Calculated properties

Task: estimate the optB86b-vdW result for GaGe<sub>8</sub>Si<sub>3</sub> [No. 1] (middle pair) (remark: doubtful: it includes the strain energy of another functional's geometry).
Answer: E(pair) − E(isolated defects) 0.024 eV

Task: estimate the r2SCAN+U result for Ni3Pt5O12 [Immm].
Answer: largest atomic magnetic moment 1.73 μ_B, J<sub>s</sub> 0.00 T and energetic preference for ferromagnetism over the lowest-lying alternative ordering -5 meV per magnetic atom